Task: estimate the r2SCAN meta-GGA result for FeIn4Si5 (P3m1).
Answer: V/N 21 Å^3/atom

Task: estimate the r2SCAN+rVV10 result for Tl3CrU2S6 (C2/m).
Answer: calculated band gap including spin-orbit coupling 0.00 eV